Simulation summary

rhombohedral ZrHgSe$_{2}$ (R$\bar{3}$m) was studied in PBEsol, where its polycrystalline shear modulus in the Voigt-Reuss-Hill approximation equals 16.19 GPa, its E$_{VRH}$ equals 39.49 GPa, its elastic tensor component C$_{11}$ equals 81.79 GPa, its elastic tensor component C$_{12}$ equals 16.51 GPa, its elastic tensor component C$_{13}$ equals 6.18 GPa and its elastic tensor component C$_{33}$ equals 25.53 GPa.
monoclinic CoAu$_{3}$Sn$_{6}$ (P2$_{1}$/c) was studied in r2SCAN, where its tin 5p occupation number per atom equals 2.6 and its Sn 5p-band center vs. E$_{F}$ (occupied states) equals -3.45 eV.
Within r2SCAN, orthorhombic YRhCuAu (Pmmm) is found to have an average volume of yttrium atoms by Bader partitioning of 13.0 Å³, an average volume of rhodium atoms by Bader partitioning of 19.2 Å³, an average volume of copper atoms by Bader partitioning of 13.9 Å³ and an average volume of gold atoms by Bader partitioning of 21.5 Å³.
YVPt6 (P4/mmm) was studied in r2SCAN, where its g(E$_{F}$) equals 0.61 per eV per atom.
Within r2SCAN, CsTlW2O8 (P-3m1) is found to have an electron effective mass m* of 7.60 mₑ.
Within r2SCAN, Sc2Rh5B4 (Fmmm) is found to have a width of the hyperbolic region of 0.00 eV and an average interband ε₂ between 800 and 2500 nm of 31.
Within r2SCAN, tetragonal Sr$_{6}$MgIn (I4/mmm) is found to have a g(E$_{F}$) of 0.72 per eV per atom.
Within PET-OMat-S (machine-learned potential), trigonal TaNbSi$_{3}$C$_{5}$ (P3m1) is found to have a lowest ω$_{opt}$(Γ) (< 0 if imaginary) of 62.96 1/cm.
Hole transport in orthorhombic Zr$_{6}$O$_{11}$ (Pmm2) was studied in r²SCAN + spin-orbit coupling (remark: The undoped crystal's own electrons and holes change the coefficient by 10 μV/K or more up to 10¹⁸ per cm³ at 600 K and up to 10¹⁹ at 900 K, and the second set's often at heavier doping and lower temperature too. Those values hang on the gap, and on giving electrons and holes the same relaxation time. r2SCAN usually makes a gap too narrow. HSE06 gives these bands a gap of 1.15 eV), where its S at carrier concentration 1e+18 cm⁻³ and T = 300 K equals 559 uV/K, its S at carrier concentration 1e+19 cm⁻³ and T = 300 K equals 361 uV/K, its S at carrier concentration 1e+20 cm⁻³ and T = 300 K equals 164 uV/K and its S at carrier concentration 1e+21 cm⁻³ and T = 300 K equals 37 uV/K.
Within r2SCAN, tetragonal TiCu$_{5}$Ga$_{2}$ (P4/mmm) (remark: metallic, and in good metals electrons carry most of the heat) is found to have a K/G of 3.61, a compressional wave velocity of 4.95 km s⁻¹, a transverse wave speed c$_{T}$ of 2.23 km s⁻¹, an average sound velocity of 2.51 km s⁻¹, a characteristic Debye temperature Θ of 320 K and a κ$_{L}$,min of 0.96 W/m-K.
SrLa2Sn2 (P4/mbm) was studied in r2SCAN, where its optical dielectric constant (real part, 633 nm) equals 2.3 and its imaginary part of the dielectric function at 633 nm equals 17.
Within r2SCAN, LaY2Al2 (P4/mbm) is found to have an optical dielectric constant (real part, 633 nm) of -3.1 and an imaginary part of the dielectric function at 633 nm of 12.
The (100) surface of LaSc2Ga2 (I4/mmm) (8.8 Å film) was studied in r2SCAN, where its electronic density of states near the Fermi level (within about 0.2 eV) equals 1.046 states/eV per atom.
hexagonal LaZr$_{3}$N$_{5}$ (P$\bar{6}$m2) was studied in r2SCAN, where its average volume per atom equals 15.7 Å^3/atom.
monoclinic Rb$_{3}$LaSm$_{2}$S$_{6}$ (C2/m) was studied in r²SCAN+rVV10, where its principal EFG component V$_{zz}$ at the La site equals 6.42 ×10²¹ V/m², its asymmetry parameter η of the La EFG tensor equals 0.00, its size of the La NMR quadrupolar coupling C$_{Q}$ equals 32.0 MHz and its highest La NQR frequency equals 6.85 MHz.
Within r²SCAN+U, orthorhombic MnAl$_{2}$AsO$_{8}$ (Cmmm) is found to have an average volume of manganese atoms by Bader partitioning of 6.5 Å³, an average volume of aluminum atoms by Bader partitioning of 3.1 Å³, an average volume of arsenic atoms by Bader partitioning of 5.7 Å³ and an average volume of oxygen atoms by Bader partitioning of 11.3 Å³.
CaCu2O4 (I-42d) was studied in r2SCAN, where its calculated density equals 4.31 g/cm^3 and its E$_{coh}$ equals 4.40 eV atom⁻¹.
monoclinic Sr$_{2}$ZrTiO$_{6}$ (C2/m) (-0.8% (001) biaxial strain) was studied in PBEsol, where its elastic strain energy equals 1.531 meV/atom and its mean biaxial stress (tension positive) equals -2.424 GPa.
Mn3Cu3Se8 (R-3m) (spins up-up-down) was studied in PBEsol, where its maximum atom-resolved spin moment equals 2.665 μ_B, its ΔE vs. the calculation with initially parallel spins equals 29.71 meV per Mn atom, its electronic density of states near the Fermi level (within about 0.4 eV) equals 0.592 states/eV per atom and its spin polarization around the Fermi energy equals -4.53 %.
The (100) facet of tetragonal KMoPO$_{5}$Cl (P4/nmm) (6.4-Å-thick slab) was studied in HSE06, where its surface energy equals 0.17 J/m^2.
Within HSE06, cubic RbF (Pm$\bar{3}$m) is found to have a calculated minimum direct energy gap of 8.40 eV and a calculated band gap with SOC of 8.37 eV. As measured, RbF (NaCl structure, Fm-3m) has a band gap of 10.3 eV. As measured, RbF (rock salt, Fm-3m) has a band gap of 10.3 eV (mostly low-temperature values).
monoclinic Ba$_{2}$Au$_{6}$GeSb (C2/m) was studied in r2SCAN, where its barium 5p occupation number per atom equals 6.0, its Ba 5p-band center vs. E$_{F}$ (occupied states) equals -13.96 eV, its gold 5d occupation number per atom equals 9.7, its Au 5d-band center vs. E$_{F}$ (occupied states) equals -4.59 eV, its germanium 4s occupation number per atom equals 1.7 and its Ge 4s-band center vs. E$_{F}$ (occupied states) equals -8.74 eV.
tetragonal Cu$_{4}$As (I4/m) was studied in r2SCAN, where its width of the hyperbolic region equals 0.00 eV and its average interband ε₂ between 800 and 2500 nm equals 40.
Within r2SCAN, Sc5Pd2Pt5 (C2/m) is found to have a Sc 3d projected DOS at the Fermi level (states/eV per Sc atom) of 0.52, a Pd 4d projected DOS at the Fermi level (states/eV per Pd atom) of 0.22 and a Pt 5d projected DOS at the Fermi level (states/eV per Pt atom) of 0.20.
monoclinic CdFeF$_{5}$ (C2/c) was studied in HSE06, where its max abs(m) in Fe atomic spheres equals 4.09 μ_B.
Within r2SCAN, Zn4B2S6O25 (P-3) is found to have an electron DOS effective mass of 0.59 mₑ, an electron effective density of states (Nc) at 300 K of 1.1e+19 cm⁻³, an energy of the next conduction band above the lowest one of 1.19 eV, a hole eff. mass of 12 mₑ, a hole DOS mass m$_{dh}$ of 15 mₑ and a valence band effective density of states N$_{v}$ at 300 K of 1.5e+21 cm⁻³.
Ta2S (P4/nmm) was studied in r²SCAN+rVV10, where its bulk modulus B$_{0}$ equals 105 GPa.
cubic HfCo$_{4}$Ni (F$\bar{4}$3m) was studied in r2SCAN, where its magnetization equals 1.03 T and its spin polarization of the density of states at the Fermi level equals -64 %.
Within r2SCAN, a neutral Ni vacancy in cubic Sc$_{2}$RuNi (Fm$\bar{3}$m) (calculated in a cell of 32 atoms) is found to have an electronic density of states near the Fermi level (within about 0.4 eV) of 0.455 states/eV per atom.
Within r2SCAN, tetragonal Li$_{2}$CN$_{2}$ (I4/mmm) is found to have an energy offset between the first and second valence bands of 0.00 eV.
Within r²SCAN+rVV10, rhombohedral CsErS$_{2}$ (R$\bar{3}$m) is found to have an electron DOS effective mass of 1.1 mₑ, an electron effective density of states (Nc) at 300 K of 3e+19 cm⁻³, an energy of the next conduction band above the lowest one of 2.01 eV, a hole eff. mass of 0.91 mₑ, a hole DOS mass m$_{dh}$ of 1.9 mₑ and a valence band effective density of states N$_{v}$ at 300 K of 6.4e+19 cm⁻³.
VBSe (R-3m) was studied in r²SCAN+rVV10, where its formation energy from the elements equals -0.82 eV atom⁻¹.